{"formula": "Ca3MgPSbI2", "sg": "Pm, monoclinic", "case": "on the lattice of Ca3MgPAsI2", "xc": "DFT-HSE06", "theoretical band gap [eV]": 1.14}
{"formula": "Al2Si2O7", "sg": "C2/c, monoclinic", "xc": "DFT-r2SCAN", "theoretical band gap [eV]": 6.07}
{"formula": "Li2BiSbO6", "sg": "P2/c, monoclinic", "xc": "DFT-HSE06", "theoretical band gap [eV]": 2.89}
{"formula": "chalcopyrite CuBSe2", "sg": "I-42d", "case": "+1% biaxial strain in the (100) plane", "xc": "TASK", "theoretical band gap [eV]": 2.18}